Pt₂S₆SeTeTi₂ (space group P1, triclinic) / r2SCAN+D3(BJ)-ATM / unit-cell volume: 246.6 Å³ / number of atoms in the cell: 12
PtSeTe (space group P2₁/m, monoclinic) / PBEsol / unit cell volume: 132.6 Å³ / number of atoms in the cell: 6
gamma-AlTi / PBEsol / cell volume V (Z = 1): 31.59 Å³
rhombohedral double perovskite Ba₂IrLaO₆ / r2SCAN / unit cell volume (hexagonal axes, 30 atoms): 472.2 Å³ / volume per atom: 15.74 Å³
Cd₂K₂Li₂SSe₃ (space group C2, monoclinic) / PBEsol / unit cell volume: 489.0 Å³ / number of formula units Z: 2 / volume per atom: 24.45 Å³
PrZn₂ (space group Imma, orthorhombic) / r2SCAN / conventional cell volume: 258.1 Å³ / number of atoms in the cell: 12
Mg3SnTe4 (space group I-42m) / r2SCAN / unit cell volume (16 atoms): 585.7 Å³
Ca₈Pt₂Si (space group Cm, monoclinic) / r2SCAN / unit cell volume (22 atoms): 661.3 Å³